Simulation summary

ordered In0.25Ga0.75P0.5Sb0.5 (space group C2) by DFT (PBEsol) → hardness (Vickers, empirical estimate) 5.421 GPa, isotropic aggregate VP 4.612 km/s, polycrystalline shear wave velocity 2.632 km/s, elastic-constant Debye temperature TD 297.0 K